Simulation summary

Q: What does r2SCAN+U give for In2NpBr4Cl2 (C2/m)?
A: The Np-site μ_spin magnitude (incl. SOC) is 2.75 Bohr magnetons and the total spin moment M_spin with spin–orbit coupling (SOC) is 2.88 μB per formula unit.